Calculated properties

TbMn2O5 (space group Pbam)
functional: r²SCAN+U
electron density-of-states effective mass: 4.8 m₀
effective density of states at the conduction band edge at 300 K: 2.7e+20 cm⁻³
energy separation to the next conduction band of the same spin: 0.00 eV
hole eff. mass: 6.4 m₀
hole DOS mass m_dh: 6.8 m₀
effective density of states in the valence band at 300 K: 4.4e+20 cm⁻³

Rb2PuO2Br4 (space group C2/m)
functional: r²SCAN+rVV10
electron density-of-states effective mass: 11 m₀
effective density of states at the conduction band edge at 300 K: 8.6e+20 cm⁻³
energy separation to the next conduction band of the same spin: 0.10 eV
energy of the opposite-spin conduction band minimum above the CBM: 0.31 eV
hole eff. mass: 1.9 m₀
hole DOS mass m_dh: 1.6 m₀

Pu4ZrO10 (space group R-3m)
functional: r2SCAN
electron density-of-states effective mass: 5.0 m₀
effective density of states at the conduction band edge at 300 K: 2.8e+20 cm⁻³
energy separation to the next conduction band of the same spin: 0.10 eV
energy of the opposite-spin conduction band minimum above the CBM: 0.18 eV
hole eff. mass: 8.9 m₀
hole DOS mass m_dh: 3.7 m₀

ordered BaTe0.5S0.5 (space group Pmmn)
functional: r²SCAN+rVV10
electron density-of-states effective mass: 0.84 m₀
effective density of states at the conduction band edge at 300 K: 1.9e+19 cm⁻³
E_CB2 − E_CB1: 0.00 eV
hole eff. mass: 0.70 m₀
hole DOS mass m_dh: 0.89 m₀
effective density of states in the valence band at 300 K: 2.1e+19 cm⁻³

C2H6ClN5O4 (space group P-1)
functional: r²SCAN+rVV10
electron density-of-states effective mass: 7.9 m₀
effective density of states at the conduction band edge at 300 K: 5.6e+20 cm⁻³
E_CB2 − E_CB1: 0.01 eV
hole eff. mass: 18 m₀
hole DOS mass m_dh: 14 m₀
effective density of states in the valence band at 300 K: 1.3e+21 cm⁻³

C3H12Ga2N2Se7 (space group P21)
functional: r²SCAN+rVV10
electron density-of-states effective mass: 4.6 m₀
effective density of states at the conduction band edge at 300 K: 2.5e+20 cm⁻³
E_CB2 − E_CB1: 0.00 eV
hole eff. mass: 3.0 m₀
hole DOS mass m_dh: 4.6 m₀
effective density of states in the valence band at 300 K: 2.5e+20 cm⁻³

CaPaMo2O8 (space group I-4)
functional: r²SCAN+U
electron density-of-states effective mass: 7.5 m₀
effective density of states at the conduction band edge at 300 K: 5.1e+20 cm⁻³
energy separation to the next conduction band of the same spin: 0.48 eV
energy of the opposite-spin conduction band minimum above the CBM: 0.46 eV
hole eff. mass: 2.7 m₀
hole DOS mass m_dh: 1.9 m₀

RbK2CrO4 (space group Fmm2)
functional: r²SCAN+U
electron density-of-states effective mass: 5.2 m₀
effective density of states at the conduction band edge at 300 K: 3e+20 cm⁻³
energy separation to the next conduction band of the same spin: 0.87 eV
hole eff. mass: 15 m₀
hole DOS mass m_dh: 13 m₀
effective density of states in the valence band at 300 K: 1.2e+21 cm⁻³

Sr2SmPaO6 (space group P21/c)
functional: r2SCAN
electron density-of-states effective mass: 14 m₀
effective density of states at the conduction band edge at 300 K: 1.4e+21 cm⁻³
E_CB2 − E_CB1: 0.00 eV
hole eff. mass: 1.9 m₀
hole DOS mass m_dh: 3.3 m₀
effective density of states in the valence band at 300 K: 1.5e+20 cm⁻³

FrLuF4 (space group C2/c)
functional: r2SCAN
electron density-of-states effective mass: 0.50 m₀
effective density of states at the conduction band edge at 300 K: 8.9e+18 cm⁻³
E_CB2 − E_CB1: 1.59 eV
hole eff. mass: 21 m₀
hole DOS mass m_dh: 22 m₀
effective density of states in the valence band at 300 K: 2.5e+21 cm⁻³

ordered CaTe0.5S0.5 (space group R-3m)
functional: r²SCAN+rVV10
electron density-of-states effective mass: 1.0 m₀
effective density of states at the conduction band edge at 300 K: 2.6e+19 cm⁻³
E_CB2 − E_CB1: 2.29 eV
hole eff. mass: 0.64 m₀
hole DOS mass m_dh: 1.0 m₀
effective density of states in the valence band at 300 K: 2.7e+19 cm⁻³

C13H14Co (space group Pc)
functional: r²SCAN+rVV10
electron density-of-states effective mass: 7.1 m₀
effective density of states at the conduction band edge at 300 K: 4.8e+20 cm⁻³
energy separation to the next conduction band of the same spin: 0.00 eV
hole DOS mass m_dh: 17 m₀
effective density of states in the valence band at 300 K: 1.8e+21 cm⁻³
separation of the two highest valence bands in the VBM spin channel: 0.00 eV

Fr2NaFeF6 (space group Fm-3m)
functional: r²SCAN+U
electron density-of-states effective mass: 42 m₀
effective density of states at the conduction band edge at 300 K: 6.8e+21 cm⁻³
energy separation to the next conduction band of the same spin: 0.00 eV
hole eff. mass: 13 m₀
hole DOS mass m_dh: 11 m₀
effective density of states in the valence band at 300 K: 9.3e+20 cm⁻³

RbHoTe2 (space group R-3m)
functional: r²SCAN+rVV10
electron density-of-states effective mass: 1.3 m₀
effective density of states at the conduction band edge at 300 K: 3.8e+19 cm⁻³
E_CB2 − E_CB1: 1.91 eV
hole eff. mass: 0.51 m₀
hole DOS mass m_dh: 1.1 m₀
effective density of states in the valence band at 300 K: 2.7e+19 cm⁻³

TlNiTeO6 (space group P42nm)
functional: r²SCAN+U
electron density-of-states effective mass: 7.9 m₀
effective density of states at the conduction band edge at 300 K: 5.6e+20 cm⁻³
energy separation to the next conduction band of the same spin: 0.00 eV
hole eff. mass: 3.5 m₀
hole DOS mass m_dh: 3.0 m₀
effective density of states in the valence band at 300 K: 1.3e+20 cm⁻³

C6H12O2N2 (space group P-1)
functional: r²SCAN+rVV10
electron density-of-states effective mass: 1.7 m₀
effective density of states at the conduction band edge at 300 K: 5.6e+19 cm⁻³
E_CB2 − E_CB1: 0.68 eV
hole eff. mass: 5.3 m₀
hole DOS mass m_dh: 6.3 m₀
effective density of states in the valence band at 300 K: 4e+20 cm⁻³

C6H12CaN4O9S2 (space group P-1)
functional: r²SCAN+rVV10
electron density-of-states effective mass: 6.4 m₀
effective density of states at the conduction band edge at 300 K: 4e+20 cm⁻³
E_CB2 − E_CB1: 0.12 eV
hole eff. mass: 24 m₀
hole DOS mass m_dh: 9.2 m₀
effective density of states in the valence band at 300 K: 7e+20 cm⁻³

Na2Ca2US6 (space group C2/m)
functional: r²SCAN+rVV10
electron density-of-states effective mass: 33 m₀
effective density of states at the conduction band edge at 300 K: 4.7e+21 cm⁻³
E_CB2 − E_CB1: 0.28 eV
hole eff. mass: 2.7 m₀
hole DOS mass m_dh: 7.5 m₀
effective density of states in the valence band at 300 K: 5.1e+20 cm⁻³

KCuF4 (space group P21/c)
functional: r2SCAN
electron density-of-states effective mass: 14 m₀
effective density of states at the conduction band edge at 300 K: 1.3e+21 cm⁻³
E_CB2 − E_CB1: 0.00 eV
hole eff. mass: 2.4 m₀
hole DOS mass m_dh: 8.9 m₀
effective density of states in the valence band at 300 K: 6.7e+20 cm⁻³

half-Heusler LuPtSb (space group F-43m)
functional: r2SCAN
electron density-of-states effective mass: 0.027 m₀
effective density of states at the conduction band edge at 300 K: 1.1e+17 cm⁻³
E_CB2 − E_CB1: 1.45 eV
hole eff. mass: 0.21 m₀
hole DOS mass m_dh: 0.73 m₀
effective density of states in the valence band at 300 K: 1.6e+19 cm⁻³

TeS2O8 (space group C2/m)
functional: r²SCAN+rVV10
electron density-of-states effective mass: 1.2 m₀
effective density of states at the conduction band edge at 300 K: 3.1e+19 cm⁻³
E_CB2 − E_CB1: 2.27 eV
hole eff. mass: 7.2 m₀
hole DOS mass m_dh: 14 m₀
effective density of states in the valence band at 300 K: 1.4e+21 cm⁻³

Ca6Rh5O15 (space group R32)
functional: r2SCAN
electron density-of-states effective mass: 9.0 m₀
effective density of states at the conduction band edge at 300 K: 6.8e+20 cm⁻³
energy separation to the next conduction band of the same spin: 0.00 eV
hole eff. mass: 6.1 m₀
hole DOS mass m_dh: 5.2 m₀
effective density of states in the valence band at 300 K: 2.9e+20 cm⁻³

tetragonal copper nitroprusside (CuFe(NO)(CN)5)
functional: r2SCAN
electron density-of-states effective mass: 17 m₀
effective density of states at the conduction band edge at 300 K: 1.8e+21 cm⁻³
energy separation to the next conduction band of the same spin: 0.24 eV
hole eff. mass: 40 m₀
hole DOS mass m_dh: 13 m₀
effective density of states in the valence band at 300 K: 1.2e+21 cm⁻³

CoMn3(PO4)4 (space group Pm)
functional: r²SCAN+U
electron density-of-states effective mass: 2.9 m₀
effective density of states at the conduction band edge at 300 K: 1.3e+20 cm⁻³
energy separation to the next conduction band of the same spin: 0.50 eV
energy of the opposite-spin conduction band minimum above the CBM: 0.76 eV
hole eff. mass: 1.7 m₀
hole DOS mass m_dh: 1.6 m₀